Computed values

## Cr(O2)F4 (P-1)
r²SCAN+rVV10 shifted to the HSE06 gap results
static refractive index n(0): 2.56
optical permittivity ε_opt: 6.54
real part of the complex refractive index at 589 nm: 1.53
double refraction at long wavelengths: 1.993
birefringence Δn at 589 nm: 1.023
energy at which direct absorption first reaches 1 per micrometre: 0.78 eV

## PdH₂Br₆ (C2/c)
r²SCAN+rVV10 shifted to the HSE06 gap results
static refractive index n(0): 2.52
optical permittivity ε_opt: 6.37
real part of the complex refractive index at 589 nm: 4.09
double refraction at long wavelengths: 0.552
birefringence Δn at 589 nm: 2.293
energy at which direct absorption first reaches 1 per micrometre: 1.93 eV

## CsRbHfCl₆ (P-31c)
r²SCAN+rVV10 shifted to the HSE06 gap results
static refractive index n(0): 1.65
optical permittivity ε_opt: 2.71
real part of the complex refractive index at 589 nm: 1.67
double refraction at long wavelengths: 0.012
birefringence Δn at 589 nm: 0.012
Abbe number Vd: 35

## KAlAs₂O₇ (P-1)
r²SCAN shifted to the HSE06 gap results
static refractive index n(0): 1.67
optical permittivity ε_opt: 2.79
real part of the complex refractive index at 589 nm: 1.69
double refraction at long wavelengths: 0.033
birefringence Δn at 589 nm: 0.035
Abbe number Vd: 55

## NaCrSe₂ (R-3m)
r²SCAN shifted to the HSE06 gap results
static refractive index n(0): 2.77
optical permittivity ε_opt: 7.68
real part of the complex refractive index at 589 nm: 3.55
double refraction at long wavelengths: 0.317
birefringence Δn at 589 nm: 0.657
energy at which direct absorption first reaches 1 per micrometre: 2.07 eV

## K₂Te₂O₇ (Imma)
r²SCAN shifted to the HSE06 gap results
static refractive index n(0): 1.90
optical permittivity ε_opt: 3.61
real part of the complex refractive index at 589 nm: 1.96
double refraction at long wavelengths: 0.060
birefringence Δn at 589 nm: 0.066
energy at which direct absorption first reaches 1 per micrometre: 3.05 eV

## LiTlTmCl₅ (C2/c)
r²SCAN+rVV10 shifted to the HSE06 gap results
static refractive index n(0): 1.79
optical permittivity ε_opt: 3.19
real part of the complex refractive index at 589 nm: 1.82
double refraction at long wavelengths: 0.060
birefringence Δn at 589 nm: 0.066
Abbe number Vd: 33

## Ba6Sc2Ga4O15 (P2/c)
r²SCAN shifted to the HSE06 gap results
static refractive index n(0): 1.90
optical permittivity ε_opt: 3.60
real part of the complex refractive index at 589 nm: 1.93
double refraction at long wavelengths: 0.029
birefringence Δn at 589 nm: 0.031
Abbe number Vd: 40

## Tl₂MnTe₂ (Ibam)
r²SCAN+rVV10 shifted to the HSE06 gap results
static refractive index n(0): 3.26
optical permittivity ε_opt: 10.6
real part of the complex refractive index at 589 nm: 4.34
double refraction at long wavelengths: 0.102
birefringence Δn at 589 nm: 0.623
energy at which direct absorption first reaches 1 per micrometre: 1.80 eV

## ZrTe6Cl6 (Pbcm)
r²SCAN+rVV10 shifted to the HSE06 gap results
static refractive index n(0): 2.77
optical permittivity ε_opt: 7.65
real part of the complex refractive index at 589 nm: 3.05
double refraction at long wavelengths: 0.444
birefringence Δn at 589 nm: 0.452
energy at which direct absorption first reaches 1 per micrometre: 1.92 eV

## CsRuF₅ (C2/c)
r²SCAN shifted to the HSE06 gap results
static refractive index n(0): 1.66
optical permittivity ε_opt: 2.77
real part of the complex refractive index at 589 nm: 1.73
double refraction at long wavelengths: 0.129
birefringence Δn at 589 nm: 0.240
energy at which direct absorption first reaches 1 per micrometre: 2.53 eV

## C₃₂H₂₄N₂O₈Rh₂ (C2/m)
r²SCAN+rVV10 shifted to the HSE06 gap results
static refractive index n(0): 1.78
optical permittivity ε_opt: 3.16
real part of the complex refractive index at 589 nm: 1.86
double refraction at long wavelengths: 0.304
birefringence Δn at 589 nm: 0.420
Abbe number Vd: 7.6

## NiAuF₅ (C2/c)
r²SCAN+U shifted to the HSE06 gap results
static refractive index n(0): 1.77
optical permittivity ε_opt: 3.13
real part of the complex refractive index at 589 nm: 1.82
double refraction at long wavelengths: 0.314
birefringence Δn at 589 nm: 0.368
Abbe number Vd: 17

## Y3VO6 (Cmc21)
r²SCAN+U shifted to the HSE06 gap results
static refractive index n(0): 1.98
optical permittivity ε_opt: 3.93
real part of the complex refractive index at 589 nm: 2.02
double refraction at long wavelengths: 0.063
birefringence Δn at 589 nm: 0.072
Abbe number Vd: 31

## AgCuNiF₆ (P-31c)
r²SCAN+U shifted to the HSE06 gap results
static refractive index n(0): 2.64
optical permittivity ε_opt: 6.97
real part of the complex refractive index at 589 nm: 0.00
double refraction at long wavelengths: 0.116
birefringence Δn at 589 nm: 0.000
energy at which direct absorption first reaches 1 per micrometre: 1.19 eV

## P₂TeS₈ (C2/m)
r²SCAN+rVV10 shifted to the HSE06 gap results
static refractive index n(0): 2.81
optical permittivity ε_opt: 7.87
real part of the complex refractive index at 589 nm: 3.75
double refraction at long wavelengths: 0.943
birefringence Δn at 589 nm: 2.578
energy at which direct absorption first reaches 1 per micrometre: 2.13 eV

## Sr₂HfO₄ (I4₁/acd)
r²SCAN shifted to the HSE06 gap results
static refractive index n(0): 1.90
optical permittivity ε_opt: 3.62
real part of the complex refractive index at 589 nm: 1.94
double refraction at long wavelengths: 0.029
birefringence Δn at 589 nm: 0.031
Abbe number Vd: 40

## Cs2Pb2ICl5 (Amm2)
r²SCAN+rVV10 shifted to the HSE06 gap results
static refractive index n(0): 1.97
optical permittivity ε_opt: 3.89
real part of the complex refractive index at 589 nm: 2.09
double refraction at long wavelengths: 0.153
birefringence Δn at 589 nm: 0.234
energy at which direct absorption first reaches 1 per micrometre: 2.80 eV

## LaYH₂I₄ (P-6m2)
r²SCAN+rVV10 shifted to the HSE06 gap results
static refractive index n(0): 2.25
optical permittivity ε_opt: 5.06
real part of the complex refractive index at 589 nm: 2.35
double refraction at long wavelengths: 0.017
birefringence Δn at 589 nm: 0.026
Abbe number Vd: 18

## NH4MgBr3 (P63)
r²SCAN+rVV10 shifted to the HSE06 gap results
static refractive index n(0): 1.74
optical permittivity ε_opt: 3.03
real part of the complex refractive index at 589 nm: 1.77
double refraction at long wavelengths: 0.022
birefringence Δn at 589 nm: 0.025
Abbe number Vd: 38

## K₂(SH)(SeH) (Pm)
r²SCAN shifted to the HSE06 gap results
static refractive index n(0): 1.72
optical permittivity ε_opt: 2.97
real part of the complex refractive index at 589 nm: 1.77
double refraction at long wavelengths: 0.017
birefringence Δn at 589 nm: 0.008
Abbe number Vd: 23

## RbPbCrF6 (P3)
r²SCAN+U shifted to the HSE06 gap results
static refractive index n(0): 1.62
optical permittivity ε_opt: 2.62
real part of the complex refractive index at 589 nm: 1.63
double refraction at long wavelengths: 0.039
birefringence Δn at 589 nm: 0.042
Abbe number Vd: 56

## FeSb(P₂O₇)₂ (Pna2₁)
r²SCAN+U shifted to the HSE06 gap results
static refractive index n(0): 1.68
optical permittivity ε_opt: 2.83
real part of the complex refractive index at 589 nm: 1.71
double refraction at long wavelengths: 0.011
birefringence Δn at 589 nm: 0.013
Abbe number Vd: 35

## LiTiO(PO₄) (P-1)
r²SCAN shifted to the HSE06 gap results
static refractive index n(0): 1.87
optical permittivity ε_opt: 3.49
real part of the complex refractive index at 589 nm: 1.91
double refraction at long wavelengths: 0.191
birefringence Δn at 589 nm: 0.212
Abbe number Vd: 30